Calculated properties

CdBr2 (space group Pnnm) | r2SCAN+rVV10 | unit cell volume 171.7 Å³ | number of atoms in the cell 6
RbAgCuBr₄ (space group No. 131) | DFT (PBEsol) | unit cell volume (14 atoms) 479.9 Å³
AgCaAlTe₃ (space group No. 1) | r2SCAN meta-GGA | unit cell volume 189.9 Å³ | number of formula units Z 1
MgCd₄Se₅ (space group No. 160) | DFT (PBEsol) | unit cell volume (hexagonal axes) 831.7 Å³ | number of formula units Z 3
CoAsS (space group No. 198) | DFT-LDA | volume of the unit cell (12 atoms) 162.8 Å³
Rb₄Al₅In (space group No. 44) | DFT (PBEsol) | conventional cell volume 646.9 Å³ | number of atoms in the cell 20
NbFe₂Au₈ (space group No. 12) | DFT (PBEsol) | unit-cell volume 354.8 Å³ | number of formula units Z 2 | volume per atom 16.13 Å³
ZnCdSn₂As₂P₂ (space group No. 1) | r2SCAN meta-GGA | cell volume V (8 atoms) 202.8 Å³ | volume per atom 25.35 Å³
Y3PtAg2 (space group P4/mmm) | MACE-MPA-0 (machine-learned potential) | cell volume 140.0 Å³ | number of atoms in the cell 6
rock-salt CsH (space group Fm-3m) | DFT (PBEsol) | conventional cell volume (Z = 4) 245.2 Å³
In2AlGa3Sb2As4 (space group C2) | DFT (PBEsol) | unit cell volume 636.7 Å³ | number of atoms in the cell 24
In₂Ge₂S₇ (space group No. 227) | SOGGA | volume of the unit cell (88 atoms) 1755 Å³
ZnFeOF₃ (space group No. 11) | r2SCAN+U | unit cell volume (12 atoms) 140.9 Å³ | volume per atom 11.74 Å³
rock-salt ZrN | DFT (PBEsol) | cell volume (Z = 4) 94.47 Å³
InLiSn (space group No. 216) | HSE06 hybrid DFT | unit cell volume 272.7 Å³ | number of atoms in the cell 12
In2AlAs3 (space group P3m1) | MACE-MPA-0 (machine-learned potential) | unit cell volume 164.4 Å³ | number of formula units Z 1
HfZr₂B₆ (space group No. 191) | HSE12 | unit cell volume (Z = 1) 90.35 Å³ | volume per atom 10.04 Å³
NiPt (space group No. 12) | HSE06 hybrid DFT | conventional cell volume 54.38 Å³ | number of atoms in the cell 4
La2NbO4 (space group Cm) | r2SCAN meta-GGA | unit cell volume 2392 Å³ | number of atoms in the cell 154
BaLuCuFeO₅ (space group No. 99) | r2SCAN meta-GGA (remark: not the ground state) | unit cell volume 114.3 Å³ | number of formula units Z 1
W (space group No. 229) | HSE06 hybrid DFT | cell volume (2 atoms) 31.65 Å³
ZrAuIn (space group No. 189) | PET-OMat-S (machine-learned potential) | cell volume V 189.0 Å³ | number of atoms in the cell 9
fluorite-type NiSi₂ | r2SCAN meta-GGA | volume of the unit cell 156.0 Å³ | number of formula units Z 4
CeBC (space group I4mm) | DFT-LDA | unit-cell volume 89.91 Å³ | number of atoms in the cell 6